In2Sb2Te3 (space group R-3m); HSE06 with spin-orbit coupling; HSE06 band gap reduction due to spin-orbit coupling: 0.00 eV; HSE06 band gap without SOC: 0.00 eV